Calculated properties

crystal & symmetry & functional & remark & net moment [μB/formula unit] \\
\hline
MnV3Se8 & R-3m & OFR2 & not the ground state & 6.26 \\